Simulation summary

crystal, symmetry, system, theory, remark, result
IrNiCoCu, P3m1, -, SevenNet-l3i5 (machine-learned potential), -, lowest optical-branch frequency at the BZ center (negative for an imaginary mode) 60.76 cm-1
K₂MgNp₂Se₆, C2/m, -, r²SCAN+rVV10, -, separation of the two highest valence bands in the VBM spin channel 0.02 eV
Ca₆CuAg₅, Cmmm, -, r²SCAN, -, bare plasma frequency ω_pl 5.99 eV; square root of the mean-square Fermi velocity 6.61 ×10⁵ m/s; figure of merit ρ_0λ 10.1 ×10⁻¹⁶ Ω m²; lowest plasma frequency ω_p 5.97 eV; largest principal value of ω_p 6.01 eV; best-axis ρλ 10.0 ×10⁻¹⁶ Ω m²
(101̄3) MgZr₅Ru₆ surface, P3̄m1, -, r²SCAN, -, work function φ 3.34 eV
Sc₁₂Fe₆Sb, Im3̄, -, r²SCAN, -, magnitude of m_s(Sc) with SOC 0.20 μ_B; magnitude of m_s(Fe) with SOC 2.00 μ_B; net spin magnetisation including spin-orbit coupling 7.29 μB per formula unit
Ba2Au6GeSi, C2/m, -, r²SCAN, -, Ba 5d PDOS at E_F (states/eV/Ba atom) 0.49; Au 5d PDOS at E_F (states/eV/Au atom) 0.070; Ge 4s PDOS at E_F (states/eV/Ge atom) 0.10; Ge 4p PDOS at E_F (states/eV/Ge atom) 0.34; Si 3p PDOS at E_F (states/eV/Si atom) 0.32
C16H14CuIN2S3, P-1, -, r²SCAN+rVV10, -, energy separation ΔE to the next valence band 0.04 eV
LaRh4Sn6, I-42m, "(001) surface, 9.6 Å film", GGA-PBEsol, -, average DOS within approximately ±0.2 eV of the Fermi level 0.522 states/eV per atom
ordered Sc₀.₂₅Ga₀.₇₅N, Cm, V_Sc, HSE06, further charges may be stable, (−/2−) defect level above the top of the valence band 2.24 eV; (−/2−) defect level below the bottom of the conduction band 1.15 eV; (2−/3−) defect level above the top of the valence band 2.47 eV; (2−/3−) defect level below the bottom of the conduction band 0.91 eV
ScZrB₄, P6/mmm, -, r²SCAN, -, B_0 218 GPa
Y3CuSnS7, P63, at 300 K, r²SCAN, -, lattice contribution to the thermal conductivity 1.2 W/(m K); isotopically pure lattice thermal conductivity 1.2 W/(m K); κ_ph with boundary scattering for 100 nm grains 0.95 W/(m K); thermal diffusivity of the lattice 0.68 mm²/s; constant-volume heat capacity 1.77 MJ/(m³ K); heat-capacity-weighted anharmonic linewidth-to-frequency ratio in percent 2.4
CaFI/MoSe₂ vdW heterojunction, -, -, HSE06 with r²SCAN's spin-orbit shift, -, calculated E_g(bottom layer) 1.79 eV; calculated E_g(top layer) 5.25 eV
Fd-3m ZrMo2(100) on P63mc ZnO(11-20), -, -, r²SCAN+rVV10, -, closest atomic contact across the interface 2.03 Å; dipole-induced potential shift at the interface -1.10 eV
(001) RbTiBr₃ surface, P1̄, "terminated by RbBr over 2 Br, from the bulk band edges", HSE06, -, VBM depth below vacuum 4.24 eV
zinc tantalate, Pbcn, -, r²SCANh, -, enthalpy of formation -2.81 eV per atom
NiP, Cmc21, -, r²SCAN, -, temperature coefficient of resistivity at room temperature 0.38 % per K; resistivity ρ at T = 77 K 6.0 μΩ·cm; resistivity of a 8 nm nanowire along the most favorable of the three axes at room temperature 37 μΩ·cm; 300 K current-weighted mean free path of conduction electrons 5.1 nm; Drude relaxation time at room temperature 14 fs; electronic thermal conductivity from the Wiedemann–Franz law at room temperature 15 W/(m K)